{"formula": "MnPaSeS₂", "sg": "P2₁/m", "xc": "DFT-r2SCAN", "energy separation to the next valence band of the same spin [eV]": 0.26}